The (001) surface of MgCoGe (P4/nmm) (ending in Mg over Ge) was studied in DFT (r2SCAN), where its shift of the outer Mg atoms toward the vacuum, relative to the slab midplane equals -0.09 Å.
Be₂KB₃O₇ (C2/c) was studied in DFT (r2SCAN), where its first-neighbor distance r(B–O) equals 1.33 Å, its first-neighbor distance r(Be–O) equals 1.56 Å and its first-neighbor distance r(K–O) equals 2.78 Å.
Within hybrid DFT (HSE06), Ag₂Zr₃Hf (P4mm) is found to have a C33 of 140.4 GPa, a C44 of 67.03 GPa, a Voigt-Reuss-Hill Poisson ratio ν_VRH of 0.299, a polycrystalline longitudinal sound velocity of 4.471 km/s, a polycrystalline transverse sound velocity of 2.396 km/s and a θ_D from the mean sound velocity of 287.5 K.
ZnBa₂AsN (P2₁/m) was studied in r2SCAN + SOC (remark: The undoped crystal's own electrons and holes change the coefficient by 10 μV/K or more up to 10¹⁸ per cm³ at 900 K, and the second set's often at heavier doping and lower temperature too. Those values hang on the gap, and on giving electrons and holes the same relaxation time. r2SCAN usually makes a gap too narrow. HSE06 gives these bands a gap of 1.31 eV), where its thermopower S (undoped, T = 600 K) equals 295 μV/K and its thermopower S (undoped, T = 900 K) equals 178 μV/K.
Gd₃ONSe₂(2 0 1̄) (C2/m) (O-terminated, with Gd beneath) was studied in DFT (r2SCAN), where its occupied surface-state energy relative to the VBM equals 0.16 eV and its half the trace of the surface stress tensor (tensile positive) equals 1.6 N/m.
GaTa₂C MAX phase (P6₃/mmc) (at 4 gigapascals) was studied in DFT-PBEsol, where its N(E) within ~0.2 eV of E_F equals 0.368 states/eV per atom.
Sn₂In₂Ca (Cmcm) was studied in DFT (r2SCAN), where its density of states at the Fermi energy including spin-orbit interaction equals 0.53 per eV per atom.
Within rVV10, Zr3SSe5 (P3m1) (-1% biaxial strain in the (0001) plane) is found to have a frequency of the lowest Γ-point optical mode (negative values denote imaginary frequencies) of 21.63 cm-1.
VScLa₂S₆ (P2₁/c) was studied in DFT (r2SCAN), where its root-mean-square displacement of lanthanum atoms along a at 298 K equals 0.106 Å, its root-mean-square displacement of lanthanum atoms along b at 298 K equals 0.086 Å, its rms displacement of La along c at 298 K equals 0.099 Å, its root-mean-square displacement of scandium atoms along a at 298 K equals 0.088 Å, its root-mean-square displacement of scandium atoms along b at 298 K equals 0.087 Å and its rms displacement of Sc along c at 298 K equals 0.087 Å.
ZrFe₄Hf (F4̄3m) (under uniaxial strain of +2% in the [001] direction, other dimensions fixed) was studied in r2SCAN+rVV10, where its theoretical band-gap energy equals 0.00 eV.
Sc2GaGe2 (P4/mbm) was studied in DFT (r2SCAN), where its ε′(633 nm) equals 6.2 and its imaginary permittivity ε″ at 633 nm equals 24.
CaV2O4 (C2221) was studied in r2SCAN+U and HSE06, where its second-order elastic constant C11 equals 327 GPa, its second-order elastic constant C12 equals 123 GPa, its second-order elastic constant C13 equals 98.4 GPa, its second-order elastic constant C22 equals 281 GPa, its second-order elastic constant C23 equals 132 GPa and its second-order elastic constant C33 equals 336 GPa.
Within r2SCAN+rVV10, Rh(111) on LaPO4(010) (monazite structure) (remark: this method failed a lab check: a work of adhesion's change between two substrates) is found to have a work of interfacial separation per unit area of 0.71 J m⁻², a min(W_sep, 2γ_metal) of 0.71 J m⁻² and an equilibrium contact angle of 137 degrees.
CaO₂Br (C2/m) was studied in DFT (r2SCAN), where its density of states effective mass for electrons equals 4.6 m_0, its effective conduction band density of states (300 K) equals 2.5e+20 per cm³, its CB1–CB2 separation equals 4.53 eV, its hole effective mass equals 2.3 m_0, its DOS effective mass m*_DOS (holes) equals 8.5 m_0 and its valence-band effective DOS at room temperature equals 6.3e+20 per cm³.
Within hybrid DFT (HSE06), Tl2SnCl4F2 (C2/m) is found to have a theoretical band-gap energy of 3.98 eV.
Within DFT-PBEsol, CuAuBa₂ (Fm3̄m) (constrained to the Ca₂AuCu lattice) is found to have a frequency of the lowest Γ-point optical mode (negative values denote imaginary frequencies) of 83.36 cm-1.
Experimentally, AgCl (Fm-3m) has a band gap of 3.3 eV (approximate). Within DD-r2SCANH, rock-salt silver chloride is found to have a theoretical band-gap energy of 3.20 eV.
Within DFT (r2SCAN), Ga₄Zr₃Y₂ (P2₁/c) is found to have a density of states at the Fermi energy of 0.55 per eV per atom.
ScPt6Cu (P4/mmm) was studied in DFT (r2SCAN), where its density of states at the Fermi energy including spin-orbit interaction equals 0.96 per eV per atom and its cohesive energy with SOC equals 5.44 eV/atom.
Within DFT (r2SCAN), AuPd₂Fe (P4/mmm) is found to have a Fe spin moment magnitude (with SOC) of 3.57 μB.
Within r2SCAN with HSE06 band edges, the point defect Zr_La in TmLaO₃ (Pnma) is found to have an unpaired-spin count for q = +1 of 0.00, an unpaired-spin count for q = 0 of 1, an unpaired-spin count for q = -2 of 1 and an unpaired-spin count for q = -3 of 0.00.
Within r2SCAN+U shifted to the HSE06 gap, Ni₅O₈ (C2/m) is found to have a theoretical blueshift of the absorption onset from the bandgap of 0.21 eV, a direct absorption edge (α = 10 μm⁻¹) of 2.44 eV, an absorption coefficient at 589 nm from direct transitions of 0.00 per μm and a maximum theoretical PV efficiency for a 0.5-micrometer-thick absorber (direct absorption only) of 14.0 %.
Within r2SCAN+rVV10, TiO₂-HfO₂-WO₃-Ta₂O₅ glass (molar ratio 47.1:32.5:15.7:4.7) (remark: a learned potential made the glass; this method failed its lab check; its conductivities tend to be low) is found to have an Allen-Feldman thermal conductivity at 100 K of 0.383 W/m-K, an Allen-Feldman thermal conductivity at 150 K of 0.536 W/m-K, an Allen-Feldman thermal conductivity at 200 K of 0.650 W/m-K, an Allen-Feldman thermal conductivity at 250 K of 0.735 W/m-K, an Allen-Feldman thermal conductivity at 400 K of 0.881 W/m-K and an Allen-Feldman thermal conductivity at 500 K of 0.929 W/m-K.
VZr₃F₁₅ (R3̄c) was studied in r2SCAN+U shifted to the HSE06 gap, where its direct absorption edge (α = 1 μm⁻¹) equals 5.23 eV, its theoretical blueshift of the absorption onset from the bandgap equals 1.49 eV, its direct absorption edge (α = 10 μm⁻¹) equals 6.85 eV, its absorption coefficient at 589 nm from direct transitions equals 0.00 per μm and its maximum theoretical PV efficiency for a 0.5-micrometer-thick absorber (direct absorption only) equals 0.0 %.
C₇H₆N₂S₂ (P2₁/c) was studied in r2SCAN+rVV10, where its distance to the convex hull equals 236 meV per atom, its atomisation energy per atom equals 4.88 eV/atom and its D_calc equals 1.64 g/cm^3.
Within r2SCAN with HSE06 band edges, Sr on Ga's site in Sr3GaN3 (P63/m) is found to have a photoluminescence linewidth at room temperature for recombination of a valence-band hole with the defect in charge state -1 of 0.33 eV.
The point defect v_Mo in molybdenite (molybdenum disulfide) (P6₃/mmc) was studied in hybrid DFT (HSE06) (remark: v_Mo(-3) may not be converged; shallow levels aren't counted), where its most negative stable charge state equals -3 e.
Within DFT (r2SCAN), VNiPd2 (I4/mmm) is found to have a site-averaged V spin moment (incl. induced contributions) of 0.83 μB.
Cd₄SSeTe₂ (R3m) (under biaxial strain of -1% in the (0001) plane) was studied in DSH+SOC, where its theoretical smallest direct gap equals 0.850 eV.
Within r2SCAN+rVV10, InAl3Sb4 (P-43m) (at 300 K) is found to have a percentage ratio of third-order to harmonic forces under classical thermal sampling of 17, a percentage contribution of four-phonon processes to the scattering of heat-carrying phonons of 16 and a wave-like tunneling share of κ_L in percent of 1.
Within r2SCAN+rVV10 shifted to the HSE06 gap, C₃H₁₂N₁₂O₃ (P1̄) is found to have a n(589 nm) at 19° from the a axis of 1.58, a refractive index for 589 nm light polarised at an angle of 41° to the b-axis of 1.78 and a n (λ = 589 nm, E at 12° to c) of 1.86.
Within DFT-PBEsol, zinc tin antimonide (I4̄2d) (-1.5% [100] uniaxial strain) is found to have a volume of 30.9 Å^3/atom.